## chalcopyrite BeGeAs2
r2SCAN, harmonic, at constant volume results
harmonic heat capacity at 298 K by r2SCAN: 84.8 J/(mol K)